Simulation summary

| Formula | Space group | Theory | Result |
|---|---|---|---|
| bcc Co | - | SevenNet-0 (machine-learned potential) | unit cell volume (2 atoms) 21.84 Å³; volume per atom 10.92 Å³ |
| monoclinic Ge₂Pb₂S₃Te₃ | Cm, #8 | LDA | cell volume V 500.3 Å³; number of formula units Z 2 |
| PaBr3 | P-1 | r²SCAN+rVV10 | volume of the unit cell (8 atoms) 272.5 Å³; volume per atom 34.06 Å³ |
| Cu2NiMn3(PO4)6 | P1 | r²SCAN+U | unit cell volume 410.8 Å³; number of atoms in the cell 36; volume per atom 11.41 Å³ |
| InTaVO6 | C2/c | r²SCAN+U | volume of the unit cell 413.6 Å³; number of atoms in the cell 36 |
| trigonal CoIrPt₂Te₆ | P-3m1, #164 | r²SCAN+rVV10 | cell volume 1862 Å³; number of formula units Z 8; volume per atom 23.27 Å³ |
| cubic K₂S | Fm-3m, #225 | rev-vdW-DF2 | unit cell volume (12 atoms) 400.3 Å³ |
| monoclinic Bi₂Rb₃ | C2/c, #15 | PET-OMAD-S (machine-learned potential) | unit cell volume 901.0 Å³; number of atoms in the cell 20; volume per atom 45.05 Å³ |
| tetragonal O₅Ra₄Sr | I4/m, #87 | PBEsol | conventional cell volume 430.4 Å³; number of atoms in the cell 20 |
| monoclinic ordered Ga₀.₂₅Al₀.₇₅As | P2/m, #10 | PBEsol | unit cell volume 146.2 Å³; number of atoms in the cell 8 |
| tetragonal Hg₂PbSeTe₂ | I4/mmm, #139 | PBEsol | cell volume (Z = 2) 330.0 Å³; volume per atom 27.50 Å³ |
| tetragonal Ni₆SbSi | P4/mmm, #123 | r²SCAN | unit cell volume (8 atoms) 91.90 Å³; volume per atom 11.49 Å³ |
| ScCo | Pm-3m | PET-OMat-S+D3(BJ) (machine-learned potential) | conventional cell volume 29.12 Å³; number of atoms in the cell 2 |
| trigonal CaIr₃ | P-3m1, #164 | r²SCAN | cell volume 1241 Å³; number of atoms in the cell 72 |
| orthorhombic CoCu₃Fe₂Pt₂ | Pmm2, #25 | PET-OMat-S (machine-learned potential) | unit cell volume (Z = 1) 102.9 Å³; volume per atom 12.86 Å³ |
| rhombohedral N₄Ta₆Zn₃ | R-3m, #166 | r²SCAN | cell volume (hexagonal axes, Z = 3) 504.3 Å³; volume per atom 12.93 Å³ |
| rhombohedral Al₄Pt₂W | R-3m, #166 | r²SCAN | volume of the unit cell (hexagonal axes) 328.2 Å³; number of formula units Z 3 |
| scheelite SrWO4 | I41/a | r²SCAN+D3(BJ) | conventional cell volume (Z = 4) 347.4 Å³ |
| wurtzite BN | - | PBE | unit cell volume (Z = 2) 24.01 Å³ |
| tetragonal Cu₅NiPt₂ | I4/mmm, #139 | HSEsol | volume of the conventional unit cell 195.0 Å³; number of formula units Z 2 |
| monoclinic HfS₄Se₂Sn₂ | Cm, #8 | PET-MAD-S 1.6+D3(BJ) (machine-learned potential) | unit-cell volume (18 atoms) 431.8 Å³; volume per atom 23.99 Å³ |
| rhombohedral O₄TiV | R-3m, #166 | PBEsol | unit cell volume (hexagonal axes) 159.8 Å³; number of formula units Z 3 |
| CsCl-type RhTi | - | AM05 | volume of the conventional unit cell (Z = 1) 28.94 Å³ |
| La2Cu5Ga3 | Ibam | r²SCAN | volume of the unit cell 720.8 Å³; number of formula units Z 4; volume per atom 18.02 Å³ |